First-principles data

lithium cadmium borate(110) surface (P-1, triclinic), 13.1 Å thick / HSEsol / theoretical Eg 3.91 eV
Ti8NiZn3 (P4/mmm, tetragonal) / r²SCAN / lowest energy change on exchanging the positions of two dissimilar atoms 0.43 eV
V7Cr6 (R-3m) / MACE-MPA-0 (machine-learned potential) / Voigt–Reuss–Hill shear modulus 62.94 GPa / Young's modulus (Voigt–Reuss–Hill average) 169.3 GPa / elastic stiffness constant C11 278.2 GPa / elastic stiffness constant C12 146.9 GPa / elastic stiffness constant C13 133.2 GPa / elastic stiffness constant C33 260.1 GPa
TiMoF6 (C2/m, monoclinic) / r2SCAN+U / hull distance 15 meV/atom / mass per unit volume 3.40 g/cm3
HfNi2P2 (P-3m1) / r²SCAN / cell volume per atom 14.1 Å^3/atom
CoAg2Ni6Cu6 (Fmm2, orthorhombic) / PET-OMat-S (machine-learned potential) / cell volume per atom 12.1 Å^3/atom
Fe8Au (Immm, orthorhombic), FM spin arrangement / r²SCAN / total magnetic moment per atom 2.51 μB/atom
Ti6SnSb (Pm-3, cubic) / r²SCAN / magnetic moment at the Ti site 0.73 μ_B / magnetic moment at the Sn site -0.05 μ_B / magnetic moment at the Sb site -0.05 μ_B
SrTi2Sb2O (P4/mmm, tetragonal) / r²SCAN / mass per unit volume 5.53 g/cm3
Ni3PtN (Pm-3m, cubic) / HSE / density of states within about 0.4 eV of the Fermi energy 0.588 states/eV per atom
Be2ICl3 (Cm, monoclinic) / HSE / theoretical Eg 6.50 eV
Ag3Cu8AuO6 (C2/m) / r2SCAN+U / r2SCAN+U BTE 4ph share of heat-carrying phonon scattering at room temperature 22.7 %